We ran r²SCAN+rVV10 on CrSiS3 [R-3] and found that its exfoliation energy is 19.4 meV/Å^2, its E_exfol/atom is 58 meV per atom, its ionization potential of the 2D sheet is 6.32 eV and its monolayer electron affinity is 4.47 eV.
We ran r²SCAN+rVV10 on TaMo2Te6 [C2/m, monoclinic] and found that its exfoliation energy is 20.4 meV/Å^2, its E_exfol/atom is 75 meV per atom, its monolayer work function is 4.55 eV, its layer thickness between outermost atomic planes is 4.04 Å and its interlayer spacing in the crystal is 7.23 Å.
When In2S5 [C2/c] is calculated with r²SCAN+rVV10, the exfoliation energy is 24.3 meV/Å^2, the E_exfol/atom is 34 meV per atom, the E_exf (unrelaxed layer) is 29.8 meV/Å^2, the ionization potential of the 2D sheet is 5.56 eV and the monolayer electron affinity is 3.96 eV.
We ran r²SCAN+rVV10 on 2H-NbS2 [P63/mmc] and found that its exfoliation energy is 22.7 meV/Å^2 and its E_exf (no vdW term) is 4.7 meV/Å^2.